DFT results

InSnBi2 (space group Fm-3m) by r²SCAN+rVV10 → calculated bandgap 0.0 eV
trigonal Ti3S2Te4 (space group P3m1), at a pressure of 4 GPa by rVV10 (remark: without LO-TO splitting) → highest optical phonon frequency at Γ 331 cm-1